Task: estimate the r2SCAN result for Pt4CsO8 in R-3m.
Answer: E above hull 37 meV/atom, cohesive energy per atom 4.27 eV atom⁻¹, N(E_F) 0.53 per eV per atom, Sommerfeld parameter γ from the bare DOS at E_F 16.2 mJ/(mol K²), density 7.16 g/cm3 and spin-orbit-corrected formation energy per atom -0.744 eV atom⁻¹

Q: What does PBEsol+DMFT give for Ni3Pd in P4/mmm?
A: The Sommerfeld coefficient γ is 100.36 mJ/(mol K²).

Task: estimate the r2SCAN result for BiGaNi2Ti2 in I-42d.
Answer: molar heat capacity at constant volume at 50 K 30.0 J/(mol K), molar heat capacity at constant volume at 100 K 82.8 J/(mol K), molar heat capacity at constant volume at 200 K 126.6 J/(mol K), molar heat capacity at constant volume at 298 K 138.6 J/(mol K), molar heat capacity at constant volume at 600 K 147.0 J/(mol K) and molar heat capacity at constant volume at 1000 K 148.8 J/(mol K)

Q: What does r2SCAN give for GaCu2Sr2 in C2/c?
A: The E above hull is 54 meV/atom, the cohesive energy per atom is 3.03 eV atom⁻¹, the N(E_F) is 0.56 per eV per atom, the Sommerfeld parameter γ from the bare DOS at E_F is 6.55 mJ/(mol K²) and the density is 5.12 g/cm3.

Q: What does r2SCAN give for Co3CrPa2P4 in P-4m2?
A: The E above hull is 35 meV/atom, the cohesive energy per atom is 5.32 eV atom⁻¹, the N(E_F) is 0.37 per eV per atom, the Sommerfeld parameter γ from the bare DOS at E_F is 8.8 mJ/(mol K²), the density is 9.69 g/cm3 and the spin-orbit-corrected formation energy per atom is -0.933 eV atom⁻¹.

Q: What does r2SCAN+rVV10, harmonic give for rock-salt SrSe in Fm-3m?
A: The ratio of upper to lower edge energy of the lowest-energy phonon gap with the r2SCAN meta-GGA (taken as 1 if gapless) is 1, the zero-point energy (ZPE) calculated with r2SCAN is 22.4 meV/atom and the r2SCAN phonon entropy S_ph(298 K) is 80.2 J/(mol K).

Task: estimate the r2SCAN+rVV10 result for indium aluminum magnesium oxide glass (Al/(In+Al+Mg) = 0.13, Mg/(In+Al+Mg) = 0.09) (remark: a learned potential made the glass).
Answer: phonon entropy at 300 K 2.51 k_B per atom and zero-point vibrational energy 64.6 meV/atom

Q: What does PBEsol+DMFT give for Co2AlPb2 in P-3m1?
A: The Sommerfeld coefficient γ is 16.525 mJ/(mol K²).

Task: estimate the r2SCAN result for VP4 in C2/m.
Answer: E above hull 50 meV/atom, cohesive energy per atom 4.04 eV atom⁻¹, N(E_F) 0.35 per eV per atom, Sommerfeld parameter γ from the bare DOS at E_F 4.15 mJ/(mol K²) and density 3.63 g/cm3

Task: estimate the PBEsol+DMFT result for Fe2VS4 in Cm (remark: doubtful: the result may owe much to the strain of another method's geometry).
Answer: Sommerfeld coefficient γ 19.789 mJ/(mol K²)

Q: What does r2SCAN give for AlNi2Ti2 in P4/mbm?
A: The E above hull is 0.0 meV/atom, the cohesive energy per atom is 4.98 eV atom⁻¹, the N(E_F) is 0.54 per eV per atom, the Sommerfeld parameter γ from the bare DOS at E_F is 6.35 mJ/(mol K²) and the density is 5.79 g/cm3.

Task: estimate the r2SCAN result for Ga5Ba5Si in P-6m2.
Answer: E above hull 26 meV/atom, cohesive energy per atom 3.14 eV atom⁻¹, N(E_F) 0.44 per eV per atom, Sommerfeld parameter γ from the bare DOS at E_F 11.4 mJ/(mol K²) and density 5.32 g/cm3

Q: What does r2SCAN give for ordered MnCoGe0.5Si0.5 in Pmc2_1?
A: The E above hull is 37 meV/atom, the cohesive energy per atom is 4.42 eV atom⁻¹, the N(E_F) is 0.15 per eV per atom, the Sommerfeld parameter γ from the bare DOS at E_F is 1.08 mJ/(mol K²) and the density is 7.28 g/cm3.

Task: estimate the r2SCAN result for Al7Zn2Rh2 in C2/m.
Answer: E above hull 57 meV/atom, cohesive energy per atom 4.00 eV atom⁻¹, N(E_F) 0.22 per eV per atom, Sommerfeld parameter γ from the bare DOS at E_F 5.7 mJ/(mol K²) and density 5.34 g/cm3

Task: estimate the PBEsol+DMFT result for Cu5In4Co in P3m1.
Answer: Sommerfeld coefficient γ 54.26 mJ/(mol K²)

Q: What does r2SCAN give for MoW2V in Fm-3m?
A: The E above hull is 17 meV/atom, the cohesive energy per atom is 6.64 eV atom⁻¹, the N(E_F) is 0.42 per eV per atom, the Sommerfeld parameter γ from the bare DOS at E_F is 3.92 mJ/(mol K²), the density is 14.13 g/cm3 and the spin-orbit-corrected formation energy per atom is -0.075 eV atom⁻¹.

Q: What does r2SCAN give for TiHf3Sc3N8 in R-3m?
A: The E above hull is 47 meV/atom, the cohesive energy per atom is 6.92 eV atom⁻¹, the N(E_F) is 0.11 per eV per atom, the Sommerfeld parameter γ from the bare DOS at E_F is 4.1 mJ/(mol K²), the density is 7.77 g/cm3 and the spin-orbit-corrected formation energy per atom is -1.971 eV atom⁻¹.

Task: estimate the r2SCAN result for GdNiSi2 in Cmcm.
Answer: E above hull 0.0 meV/atom, cohesive energy per atom 5.35 eV atom⁻¹, N(E_F) 0.35 per eV per atom, Sommerfeld parameter γ from the bare DOS at E_F 3.28 mJ/(mol K²) and density 6.90 g/cm3

Q: What does r2SCAN give for Sn3AgSr4 in Pmm2?
A: The E above hull is 62 meV/atom, the cohesive energy per atom is 3.12 eV atom⁻¹, the N(E_F) is 0.40 per eV per atom, the Sommerfeld parameter γ from the bare DOS at E_F is 7.60 mJ/(mol K²), the density is 4.89 g/cm3 and the spin-orbit-corrected formation energy per atom is -0.638 eV atom⁻¹.

Q: What does r2SCAN, harmonic give for Ti2Tl2O5 in C2/m?
A: The ratio of upper to lower edge energy of the lowest-energy phonon gap with the r2SCAN meta-GGA (taken as 1 if gapless) is 1.04, the zero-point energy (ZPE) calculated with r2SCAN is 55.6 meV/atom and the r2SCAN phonon entropy S_ph(298 K) is 263.7 J/(mol K).

Task: estimate the r2SCAN result for CsVN2 in Fd-3m.
Answer: 50 K vibrational entropy 14.0 J/(mol K), 100 K vibrational entropy 36.0 J/(mol K), 200 K vibrational entropy 73.2 J/(mol K), 298 K vibrational entropy 102.0 J/(mol K), 600 K vibrational entropy 162.4 J/(mol K) and 1000 K vibrational entropy 210.8 J/(mol K)

Task: estimate the r2SCAN result for Ga2Pd13 in P-1.
Answer: E above hull 24 meV/atom, cohesive energy per atom 4.19 eV atom⁻¹, N(E_F) 1.12 per eV per atom, Sommerfeld parameter γ from the bare DOS at E_F 39.6 mJ/(mol K²) and density 11.4 g/cm3

Q: What does r2SCAN give for Ru2Fe3V4 in P-3m1?
A: The E above hull is 116 meV/atom, the cohesive energy per atom is 5.17 eV atom⁻¹, the N(E_F) is 0.77 per eV per atom, the Sommerfeld parameter γ from the bare DOS at E_F is 16.29 mJ/(mol K²) and the density is 8.26 g/cm3.

Q: What does r2SCAN give for Ga3CuY2 in Pmm2?
A: The E above hull is 10 meV/atom, the cohesive energy per atom is 4.11 eV atom⁻¹, the N(E_F) is 0.51 per eV per atom, the Sommerfeld parameter γ from the bare DOS at E_F is 7.26 mJ/(mol K²) and the density is 6.30 g/cm3.